Calculated properties

crystal	space group	system	functional	result
tetragonal CaCu4In8	I4/mmm, tetragonal	-	r2SCAN	density of states at the Fermi level 0.31 per eV per atom
monoclinic CsTi2Cl7 (10-1) surface	P2_1/m, monoclinic	Cl termination above 2 Cl, from the bulk band edges	HSE06	CBM depth below vacuum 3.90 eV